| Formula | Symmetry | Functional | Result |
|---|---|---|---|
| NbZrW2C4 | P2/m | HISS | volume of the conventional unit cell (Z = 1) 86.69 Å³ |
| BaTiP2S8 | P-3 | PBEsol | unit cell volume (12 atoms) 252.9 Å³; volume per atom 21.07 Å³ |